| Compound | Space group | Method | Remark | Result |
|---|---|---|---|---|
| chalcopyrite CdSnP2 | I-42d | DFT (r2SCAN) | - | net magnetic moment 0.00 μB/formula unit |
| Mg7Zn16BiAs16 | C2/m, No. 12 | B3LYP | - | total magnetic moment 0.00 μB per formula unit |
| CrMo2O8 | P-3m1, No. 164 | r2SCAN+rVV10 | another spin order may be lower | total spin moment 2.00 μB/formula unit |
| Sr4PbCeO8 | P2/m, No. 10 | DFT (r2SCAN) | - | net moment m per formula unit 0.00 Bohr magnetons |
| CsRuOsO6 | Imma, No. 74 | DFT (r2SCAN) | - | magnetic moment 0.00 μB per formula unit |
| ScMnC2 | P4/nmm, No. 129 | PBEsol+SOC | other calculations of this phase find no net moment | net magnetic moment 1.0 μB/formula unit |
| K3VCl5 | P6_3/mcm, No. 193 | r2SCAN+rVV10 | - | total spin moment per formula unit 0.00 μB |
| LiSbO2 | C2/c | r2SCAN+rVV10 | - | magnetic moment 0.00 μB per formula unit |
| V3O | C2/m, No. 12 | r2SCAN+rVV10 | - | net moment per formula unit 0.00 μB |
| CoRhIn2O8 | P-1, No. 2 | AM05 | another spin order may be lower | total spin moment 1.92 μB/formula unit |
| WAs2Te2 | P3m1, No. 156 | r2SCAN+rVV10 | - | total magnetic moment 0.00 μB/formula unit |
| Li3FeHP2O8 | P-1, No. 2 | r2SCAN+U | - | total spin moment per formula unit 0.00 μB |
| La2NiFeO6 | C2/m, No. 12 | r2SCAN+U | - | magnetic moment per formula unit 6.0 μB |
| Fe7CoPdNi5 | P4mm, No. 99 | WC | another spin order may be lower | net moment per formula unit 22.95 μB |
| La2YP2 | I4mm, No. 107 | DFT (r2SCAN) | - | magnetic moment 0.00 μB/formula unit |
| NaBaH3 | R-3c | DFT (r2SCAN) | - | magnetic moment 0.00 μB per formula unit |